Calculated properties

r2SCAN run on SmEr3S6 [P21/m] finished: vibrational entropy (50 K) = 35 J/(mol K), vibrational entropy (100 K) = 106 J/(mol K), vibrational entropy (200 K) = 231 J/(mol K), vibrational entropy (298 K) = 320 J/(mol K), vibrational entropy (600 K) = 487 J/(mol K), vibrational entropy (1000 K) = 613 J/(mol K)
r2SCAN run on monoclinic Ge1 Si1 [C2/m] finished: vibrational entropy (50 K) = 4.0 J/(mol K), vibrational entropy (100 K) = 14.2 J/(mol K), vibrational entropy (200 K) = 34.2 J/(mol K), vibrational entropy (298 K) = 50.2 J/(mol K), vibrational entropy (600 K) = 82.2 J/(mol K), vibrational entropy (1000 K) = 107.0 J/(mol K)
r2SCAN run on NaO2 [Pnnm] finished: vibrational entropy (50 K) = 6.6 J/(mol K), vibrational entropy (100 K) = 24.9 J/(mol K), vibrational entropy (200 K) = 58.8 J/(mol K), vibrational entropy (298 K) = 82.8 J/(mol K), vibrational entropy (600 K) = 129.3 J/(mol K), vibrational entropy (1000 K) = 165.6 J/(mol K) [experiment: NaO2 (Fm-3m): standard entropy 27.7 cal/(mol K) (298 K)]
r2SCAN+rVV10 run on hexagonal Cd1 Te1 [P6422] finished: vibrational entropy (50 K) = 22.4 J/(mol K), vibrational entropy (100 K) = 47.0 J/(mol K), vibrational entropy (200 K) = 78.2 J/(mol K), vibrational entropy (298 K) = 97.4 J/(mol K), vibrational entropy (600 K) = 132.0 J/(mol K), vibrational entropy (1000 K) = 157.4 J/(mol K) [experiment: Cd1 Te1 (F-43m): standard entropy 100 J/(mol K) (single crystal, 298 K)]
r2SCAN run on orthorhombic Na2 S5 Si2 [Cmcm] finished: vibrational entropy (50 K) = 35.1 J/(mol K), vibrational entropy (100 K) = 94.5 J/(mol K), vibrational entropy (200 K) = 192.6 J/(mol K), vibrational entropy (298 K) = 264.6 J/(mol K), vibrational entropy (600 K) = 408.6 J/(mol K), vibrational entropy (1000 K) = 520.2 J/(mol K)
r2SCAN+rVV10 run on orthorhombic Li1 Sb1 Sr1 [Pnma] finished: vibrational entropy (50 K) = 14.4 J/(mol K), vibrational entropy (100 K) = 41.1 J/(mol K), vibrational entropy (200 K) = 81.0 J/(mol K), vibrational entropy (298 K) = 108.0 J/(mol K), vibrational entropy (600 K) = 158.4 J/(mol K), vibrational entropy (1000 K) = 196.5 J/(mol K)
r2SCAN run on monoclinic F2 K2 O5 P2 [C2/c] finished: vibrational entropy (50 K) = 34 J/(mol K), vibrational entropy (100 K) = 94 J/(mol K), vibrational entropy (200 K) = 187 J/(mol K), vibrational entropy (298 K) = 258 J/(mol K), vibrational entropy (600 K) = 411 J/(mol K), vibrational entropy (1000 K) = 540 J/(mol K)
r2SCAN+rVV10 run on tetragonal Ba4 Ga4 Se12 Sn1 [P-421c] finished: vibrational entropy (50 K) = 143 J/(mol K), vibrational entropy (100 K) = 357 J/(mol K), vibrational entropy (200 K) = 659 J/(mol K), vibrational entropy (298 K) = 855 J/(mol K), vibrational entropy (600 K) = 1212 J/(mol K), vibrational entropy (1000 K) = 1478 J/(mol K)
r2SCAN run on westerveldite (FeAs) finished: vibrational entropy (50 K) = 2.6 J/(mol K), vibrational entropy (100 K) = 14.2 J/(mol K), vibrational entropy (200 K) = 38.4 J/(mol K), vibrational entropy (298 K) = 55.8 J/(mol K), vibrational entropy (600 K) = 89.2 J/(mol K), vibrational entropy (1000 K) = 114.4 J/(mol K) [experiment: standard entropy 62.5 J/(mol K) (westerveldite, 298.15 K)]
r2SCAN run on rhombohedral Nd1 O1 P1 Zn1 [R-3m] finished: vibrational entropy (50 K) = 9.2 J/(mol K), vibrational entropy (100 K) = 32.8 J/(mol K), vibrational entropy (200 K) = 77.2 J/(mol K), vibrational entropy (298 K) = 110.4 J/(mol K), vibrational entropy (600 K) = 175.6 J/(mol K), vibrational entropy (1000 K) = 225.2 J/(mol K)
r2SCAN+rVV10 run on cubic Cd1 Dy2 S4 [Fd-3m] finished: vibrational entropy (50 K) = 31.5 J/(mol K), vibrational entropy (100 K) = 84.0 J/(mol K), vibrational entropy (200 K) = 172.9 J/(mol K), vibrational entropy (298 K) = 235.2 J/(mol K), vibrational entropy (600 K) = 352.1 J/(mol K), vibrational entropy (1000 K) = 440.3 J/(mol K)
r2SCAN+rVV10 run on orthorhombic Ge1 Sb1 Se1 [Pnna] finished: vibrational entropy (50 K) = 22.2 J/(mol K), vibrational entropy (100 K) = 50.4 J/(mol K), vibrational entropy (200 K) = 92.1 J/(mol K), vibrational entropy (298 K) = 119.7 J/(mol K), vibrational entropy (600 K) = 170.7 J/(mol K), vibrational entropy (1000 K) = 208.5 J/(mol K)
r2SCAN run on PbB4O7 [Pmn21] finished: vibrational entropy (50 K) = 12 J/(mol K), vibrational entropy (100 K) = 34 J/(mol K), vibrational entropy (200 K) = 83 J/(mol K), vibrational entropy (298 K) = 134 J/(mol K), vibrational entropy (600 K) = 275 J/(mol K), vibrational entropy (1000 K) = 408 J/(mol K) [experiment: standard entropy 167 J/(mol K) (298 K)]
r2SCAN+U run on β-MnO2 [P42/mnm] finished: vibrational entropy (50 K) = 0.6 J/(mol K), vibrational entropy (100 K) = 5.1 J/(mol K), vibrational entropy (200 K) = 21.9 J/(mol K), vibrational entropy (298 K) = 39.3 J/(mol K), vibrational entropy (600 K) = 81.6 J/(mol K), vibrational entropy (1000 K) = 117.3 J/(mol K) [experiment: standard entropy 53.05 J/(mol K) (pyrolusite, β)]
r2SCAN+rVV10 run on rhombohedral Bi2 Ca1 Te4 [R-3m] finished: vibrational entropy (50 K) = 66.5 J/(mol K), vibrational entropy (100 K) = 154.0 J/(mol K), vibrational entropy (200 K) = 263.9 J/(mol K), vibrational entropy (298 K) = 331.8 J/(mol K), vibrational entropy (600 K) = 452.2 J/(mol K), vibrational entropy (1000 K) = 541.1 J/(mol K)
r2SCAN run on KLaTiO4 [P4/nmm] finished: vibrational entropy (50 K) = 11.2 J/(mol K), vibrational entropy (100 K) = 43.4 J/(mol K), vibrational entropy (200 K) = 108.5 J/(mol K), vibrational entropy (298 K) = 160.3 J/(mol K), vibrational entropy (600 K) = 268.8 J/(mol K), vibrational entropy (1000 K) = 354.2 J/(mol K)
r2SCAN+U run on WP3O9 [Cc] finished: vibrational entropy (50 K) = 20 J/(mol K), vibrational entropy (100 K) = 61 J/(mol K), vibrational entropy (200 K) = 143 J/(mol K), vibrational entropy (298 K) = 214 J/(mol K), vibrational entropy (600 K) = 382 J/(mol K), vibrational entropy (1000 K) = 530 J/(mol K)
r2SCAN run on PbFCl-type LaSF finished: vibrational entropy (50 K) = 6.6 J/(mol K), vibrational entropy (100 K) = 25.5 J/(mol K), vibrational entropy (200 K) = 61.8 J/(mol K), vibrational entropy (298 K) = 88.2 J/(mol K), vibrational entropy (600 K) = 138.3 J/(mol K), vibrational entropy (1000 K) = 176.1 J/(mol K)
r2SCAN run on tetragonal Co2 Ga1 Sb1 V2 [I-42d] finished: vibrational entropy (50 K) = 8.4 J/(mol K), vibrational entropy (100 K) = 39.0 J/(mol K), vibrational entropy (200 K) = 107.4 J/(mol K), vibrational entropy (298 K) = 158.4 J/(mol K), vibrational entropy (600 K) = 257.4 J/(mol K), vibrational entropy (1000 K) = 333.0 J/(mol K)
r2SCAN run on monoclinic Mn1 Se4 V2 [C2/m] finished: vibrational entropy (50 K) = 18.9 J/(mol K), vibrational entropy (100 K) = 72.8 J/(mol K), vibrational entropy (200 K) = 165.2 J/(mol K), vibrational entropy (298 K) = 228.9 J/(mol K), vibrational entropy (600 K) = 347.2 J/(mol K), vibrational entropy (1000 K) = 435.4 J/(mol K)
r2SCAN run on SrCa(O2)2 [C2] finished: vibrational entropy (50 K) = 6.6 J/(mol K), vibrational entropy (100 K) = 31.2 J/(mol K), vibrational entropy (200 K) = 88.2 J/(mol K), vibrational entropy (298 K) = 133.8 J/(mol K), vibrational entropy (600 K) = 226.8 J/(mol K), vibrational entropy (1000 K) = 300.0 J/(mol K)
r2SCAN run on orthorhombic Ca2 Mg1 P2 [Cmc21] finished: vibrational entropy (50 K) = 8.0 J/(mol K), vibrational entropy (100 K) = 36.0 J/(mol K), vibrational entropy (200 K) = 94.5 J/(mol K), vibrational entropy (298 K) = 137.5 J/(mol K), vibrational entropy (600 K) = 220.0 J/(mol K), vibrational entropy (1000 K) = 283.0 J/(mol K)
r2SCAN run on Han purple (BaCuSi2O6) [I41/acd] finished: vibrational entropy (50 K) = 20 J/(mol K), vibrational entropy (100 K) = 58 J/(mol K), vibrational entropy (200 K) = 131 J/(mol K), vibrational entropy (298 K) = 192 J/(mol K), vibrational entropy (600 K) = 330 J/(mol K), vibrational entropy (1000 K) = 448 J/(mol K)
r2SCAN run on BaZn [Pm-3m] finished: vibrational entropy (50 K) = 25.8 J/(mol K), vibrational entropy (100 K) = 54.6 J/(mol K), vibrational entropy (200 K) = 87.6 J/(mol K), vibrational entropy (298 K) = 107.2 J/(mol K), vibrational entropy (600 K) = 142.0 J/(mol K), vibrational entropy (1000 K) = 167.4 J/(mol K)